We ran PBEsol on tetragonal SnBiO4 in No. 119 and found that its conventional cell volume is 186.5 Å³ and its number of atoms in the cell is 12.

We ran WC on Ti3ZnC2 in P63/mmc and found that its conventional cell volume is 147.7 Å³, its number of formula units Z is 2 and its volume per atom is 12.31 Å³.

We ran MACE-MPA-0 (machine-learned potential) on monoclinic Pb3Ti2SnO9 in No. 8 and found that its conventional cell volume is 408.1 Å³, its number of atoms in the cell is 30 and its volume per atom is 13.60 Å³.

When EuCu in Pm-3m is calculated with r2SCAN, the conventional cell volume (2 atoms) is 46.84 Å³.

When Rb3AsSe4 in I-43m is calculated with r²SCAN+rVV10, the conventional cell volume is 543.8 Å³ and the number of atoms in the cell is 16.

We ran r2SCAN on Zr6NiGa2 in P-62m and found that its conventional cell volume (Z = 1) is 179.4 Å³.

We ran PET-OMat-S (machine-learned potential) on B20 PtAl in No. 198 and found that its conventional cell volume (Z = 4) is 118.6 Å³ and its volume per atom is 14.83 Å³.

When defect chalcopyrite CdIn2Te4 in I-4 is calculated with BEEF-vdW, the conventional cell volume is 532.4 Å³ and the number of atoms in the cell is 14.

We ran PBEsol on anatase-type ZrO2 in No. 141 and found that its conventional cell volume is 170.7 Å³ and its number of atoms in the cell is 12.

We ran PET-OMat-S (machine-learned potential) on orthorhombic MnPd2Ni in No. 25 and found that its conventional cell volume (4 atoms) is 55.72 Å³ and its volume per atom is 13.93 Å³.

When RuNi7Ge4 in P-3m1 is calculated with SevenNet-0 (machine-learned potential), the conventional cell volume is 146.1 Å³ and the number of atoms in the cell is 12.

We ran r2SCAN on cubic PbTiS3 in No. 221 and found that its conventional cell volume (Z = 1) is 107.8 Å³.

We ran r2SCAN on monoclinic NaAl5ON5H in No. 12 and found that its conventional cell volume (Z = 4) is 548.1 Å³ and its volume per atom is 10.54 Å³.

When trigonal Ba3Cu2Cd2Sb4 in No. 164 is calculated with r²SCAN+rVV10, the conventional cell volume (11 atoms) is 331.9 Å³.

We ran LDA on cubic perovskite KCdF3 and found that its conventional cell volume (Z = 1) is 79.75 Å³.

When Nb in Fddd is calculated with HSE06, the conventional cell volume (8 atoms) is 145.3 Å³.